Computed values

[r2SCAN+U] monoclinic FeP2O7 in P21: avg. Bader charge (Fe) = 2.09 e, avg. Bader charge (P) = 3.90 e, avg. Bader charge (O) = -1.41 e
[r2SCAN] monoclinic Y6Pt2N in P21/c: avg. Bader charge (Y) = 1.44 e, avg. Bader charge (Pt) = -3.09 e, avg. Bader charge (N) = -2.04 e
[r2SCAN] tetragonal FeCuGe in P4/nmm: avg. Bader charge (Fe) = 0.24 e, avg. Bader charge (Cu) = -0.04 e, avg. Bader charge (Ge) = -0.20 e
[r2SCAN] tetragonal Fe2RhCu in I4/mmm: avg. Bader charge (Fe) = 0.44 e, avg. Bader charge (Rh) = -0.75 e, avg. Bader charge (Cu) = -0.14 e
[r2SCAN] monoclinic Ta2V3Si4 in P21/c: avg. Bader charge (Ta) = 1.05 e, avg. Bader charge (V) = 0.84 e, avg. Bader charge (Si) = -1.15 e
[r2SCAN] EuZr(BO3)2 in R-3: avg. Bader charge (Eu) = 1.70 e, avg. Bader charge (Zr) = 2.75 e, avg. Bader charge (B) = 2.42 e, avg. Bader charge (O) = -1.55 e
[r2SCAN] VRh3Pt2 in Cmmm: avg. Bader charge (V) = 1.29 e, avg. Bader charge (Rh) = -0.20 e, avg. Bader charge (Pt) = -0.35 e
[r2SCAN] Ta3MnAl2C in Fd-3m: avg. Bader charge (Ta) = 0.90 e, avg. Bader charge (Mn) = -1.70 e, avg. Bader charge (Al) = 0.55 e, avg. Bader charge (C) = -2.08 e